{"formula": "InBP2", "sg": "P3m1", "xc": "PBE", "conventional cell volume [Å³]": 73.34, "number of formula units Z": 1}
{"formula": "Ca4MnO5", "sg": "C2/m", "xc": "HSE06", "volume of the conventional unit cell [Å³]": 263.6, "number of formula units Z": 2}
{"formula": "Co4AlSiO8", "sg": "F-43m", "xc": "PBE", "volume of the conventional unit cell (Z = 4) [Å³]": 554.5}
{"formula": "Hf4NH5", "sg": "R-3m", "xc": "r²SCAN", "unit cell volume (hexagonal axes, 60 atoms) [Å³]": 597.6, "volume per atom [Å³]": 9.960}
{"formula": "HfZrW2P4", "sg": "Pmm2", "xc": "r²SCAN", "unit cell volume [Å³]": 129.2, "number of formula units Z": 1}
{"formula": "NiAuAl2", "sg": "P3m1", "xc": "EAM (force field)", "remark": "doubtful: it relaxed to a cell whose proportions differ from the given one's by over 8%", "volume of the conventional unit cell (Z = 1) [Å³]": 62.65}
{"formula": "HfFeCd4", "sg": "F-43m", "xc": "mBEEF", "remark": "not the ground state", "volume of the conventional unit cell [Å³]": 477.0, "number of formula units Z": 4}
{"formula": "KLiMg2As2", "sg": "P4mm", "xc": "PET-OMAD-S (machine-learned potential)", "cell volume V [Å³]": 148.1, "number of formula units Z": 1}
{"formula": "Hf2GaC", "sg": "P63/mmc", "xc": "PBEsol", "unit cell volume (Z = 2) [Å³]": 127.3, "volume per atom [Å³]": 15.92}
{"formula": "CsZnInF6", "sg": "Imma", "xc": "r²SCAN", "unit cell volume (36 atoms) [Å³]": 621.0}
{"formula": "LaCuS2", "sg": "Pmma", "xc": "PBEsol", "volume of the conventional unit cell [Å³]": 190.6, "number of formula units Z": 2}
{"formula": "Zn2MoO4(TeO3)", "sg": "P21", "xc": "PBE+D3", "remark": "D3 may have made this false", "cell volume (22 atoms) [Å³]": 315.7}